Calculated properties

Crystal, Space group, Method, Result
WPO₄, No. 38, HSE06 hybrid DFT, cell volume (Z = 2) 185.9 Å³; volume per atom 15.49 Å³
lead monoselenide, No. 139, rev-vdW-DF2, volume of the conventional unit cell (4 atoms) 117.4 Å³